{"formula": "CuAg3Ge2Se2Te4", "sg": "P1", "xc": "PBEsol", "bulk modulus K [GPa]": 52}
{"formula": "WCrSi₂C₄", "sg": "P3m1, No. 156", "xc": "SevenNet-0 (machine-learned potential)", "bulk modulus K [GPa]": 211}
{"formula": "CuZnF₄", "sg": "C2/c, No. 15", "xc": "r2SCAN", "bulk modulus K [GPa]": 67}
{"formula": "Ti₂Co₁₂P₇", "sg": "P6̄, No. 174", "xc": "r2SCAN", "bulk modulus K [GPa]": 232}
{"formula": "SrScAu₂Ga₂", "sg": "P3̄m1, No. 164", "xc": "r2SCAN", "bulk modulus K [GPa]": 75}
{"formula": "barium indium oxide", "sg": "P4/mmm, No. 123", "xc": "r2SCAN", "bulk modulus K [GPa]": 108}
{"formula": "In3Ga3P5As", "sg": "P3m1", "xc": "PET-OMat-S (machine-learned potential)", "bulk modulus K [GPa]": 62}
{"formula": "Sc3MnGa2", "sg": "Cmmm", "xc": "r2SCAN", "bulk modulus K [GPa]": 78}